Simulation summary

DFT (LDA) run on rhombohedral Ta3C2 (space group #167) finished: theoretical band gap = 0.0 eV
DFT (r2SCAN) run on lacunar spinel Ta4GaSe8 finished: unscreened Drude plasma energy = 1.29 eV, lowest plasmon frequency = 20.64 eV, total solar absorptance of an opaque surface = 67 %, VLT (10 nm film) = 44 %, average interband ε₂ between 800 and 2500 nm = 3.8
r2SCAN with spin–orbit coupling run on hexagonal NbKS2 (space group #194) finished: energy separation of the spin-split valence bands = 0.00 meV, valence-band spin-splitting coefficient α = 0.00 eV Å, spin-splitting energy ΔE (CB) = 0.00 meV, coefficient α of the linear-in-k spin splitting in the conduction band = 0.00 eV Å
r2SCAN+rVV10 run on Pmn21 AgCd2GaS4(100) on P42/mnm SnO2(110) finished: ideal work of separation = 1.08 J m-2, shortest film–substrate distance = 1.92 Å, interface dipole (ID) = -0.449 eV
DFT-PBEsol run on tetragonal Mn2BaPSb (space group #107), antiferromagnetic order between adjacent (110) planes finished: net magnetization = 0.4 μB per atom
DFT (r2SCAN) run on Hf3FeSi3 (space group C2/m) finished: enthalpy of formation = -0.8 eV/atom
DFT (r2SCAN) run on monoclinic Al31InSb16P16(210) surface (space group #5) finished: surface energy γ = 0.8 J m-2
DFT (r2SCAN) run on tetragonal Ir5CoMg2B2 (space group #127), Fe as a dilute alloying solute (remark: it replaces Co) finished: heat of solution ΔH_sol at the solubility limit = 0.05 eV, volume change ΔV = 0.6 Å³ per solute atom, magnetic moment m of the solute = 3.3 μB
DFT (r2SCAN) run on hexagonal InTiCu2 (space group #194) finished: ε1 at 633 nm = 5.5, absorptive part ε2 of the complex permittivity for 633 nm light = 19
DFT-PBEsol run on Fe6Al3V2Si (space group Cmmm) finished: transverse sound velocity vt of the polycrystalline aggregate = 4.539 km/s, Debye temperature ΘD from the average sound velocity = 672.9 K
MACE-MPA-0 (machine-learned potential) run on rhombohedral Cd2Zn2SeTe3 (space group #160), periodic 4/4 multilayer finished: enthalpy of formation = -0.5 eV/atom
DFT (r2SCAN) run on hexagonal AuPdCa2As2(0001) surface (space group #187), terminated by a half-occupied layer of Ca over AuAs finished: E_vac − EF = 1.8 eV
DFT (r2SCAN) run on tetragonal Ru2Sc3Ca (space group #123) finished: number of electrons per f.u. not assigned to any atom = 0.57
DFT (r2SCAN) run on CaMg4Ga (space group Pmma) finished: L* value = 89, CIE 1976 a* coordinate = 1, CIELAB b* = -2, chroma (C*ab) = 2
DFT (r2SCAN) run on orthorhombic Y7SiS5 (space group #63) finished: avg. Bader charge (Y) = 1.58 e, avg. Bader charge (Si) = -2.45 e, avg. Bader charge (S) = -1.71 e
DFT-PBEsol run on trigonal ordered ZnSe0.5Te0.5 (space group #156) finished: elastic tensor component C13 = 33.06 GPa, elastic tensor component C33 = 111.3 GPa, elastic tensor component C44 = 20.65 GPa, Poisson's ratio νH in the Hill approximation = 0.308, polycrystalline longitudinal elastic wave velocity vl = 4.026 km/s, transverse sound velocity vt of the polycrystalline aggregate = 2.121 km/s
DFT (r2SCAN) run on Zr2Pt2AlBi (space group I-42d) finished: √⟨u²⟩ per Cartesian component for Zr at 298 K = 0.065 Å, √⟨u²⟩ per Cartesian component for Pt at 298 K = 0.067 Å, √⟨u²⟩ per Cartesian component for Al at 298 K = 0.077 Å, √⟨u²⟩ per Cartesian component for Bi at 298 K = 0.068 Å
a photovoltaic cell's simulation (drift-diffusion, with HSE06's gap and AMSET on r2SCAN's bands) run on tetragonal SnAl2ZnAs4 (space group #121), light: sun, lifetime: 1, gap: HSE06, bands: semilocal finished: η_cell under solar irradiation = 18.4 %, open-circuit voltage (VOC) in sunlight = 0.86 V, short-circuit photocurrent normalised to incident solar power = 268 mA/W, fill factor (FF) under sunlight = 80 %
DFT (r2SCAN) run on monoclinic Ag2LaF6 (space group #12) finished: plasma frequency = 0.97 eV, RMS Fermi velocity = 1.30 ×10⁵ m/s, electrical resistivity times electron MFP = 69.2 ×10⁻¹⁶ Ω m², lowest plasma frequency ωp = 0.21 eV, maximum Drude plasma frequency = 1.64 eV, ρλ product along the best axis = 24.4 ×10⁻¹⁶ Ω m²
DFT (r2SCAN) run on rhombohedral Ru7V6 (space group #166) finished: electronic DOS in a window of about ±0.4 eV centered on the Fermi energy = 1.055 states/eV per atom
MACE-MPA-0 (machine-learned potential) run on tetragonal GaCuY2 (space group #123) finished: lowest q = 0 optical phonon frequency ν_opt (minus sign if imaginary) = 96.52 cm-1
DFT (r2SCAN) run on tetragonal Cu2YLaAs4 (space group #99) finished: unscreened Drude plasma energy = 5.13 eV, lowest of the three principal unscreened plasma energies = 0.98 eV, lowest plasmon frequency = 15.57 eV, total solar absorptance of an opaque surface = 47 %, VLT (10 nm film) = 37 %, hyperbolic bandwidth = 1.08 eV
r2SCAN with spin–orbit coupling run on monoclinic ordered Hg0.5Cd0.5Se (space group #8), free carriers (electrons) (remark: The undoped crystal's own electrons and holes change the coefficient by 10 μV/K or more up to 10¹⁸ per cm³ at 600 K and up to 10¹⁹ at 900 K, and the second set's often at heavier doping and lower temperature too. Those values hang on the gap, and on giving electrons and holes the same relaxation time. r2SCAN usually makes a gap too narrow. HSE06 gives these bands a gap of 0.54 eV) finished: peak τ-scaled power factor σS²/τ at 300 K under the constraint abs(S) ≥ 100 μV K⁻¹ = 0.46 ×10¹⁰ W/(m K² s), peak τ-scaled power factor σS²/τ at 600 K under the constraint abs(S) ≥ 100 μV K⁻¹ = 1.6 ×10¹⁰ W/(m K² s), peak τ-scaled power factor σS²/τ at 900 K under the constraint abs(S) ≥ 100 μV K⁻¹ = 3.3 ×10¹⁰ W/(m K² s)
r2SCAN+rVV10 run on AuSn4(010) on NdOCl(001) finished: shortest film–substrate distance = 3.01 Å, interface dipole (ID) = 0.15 eV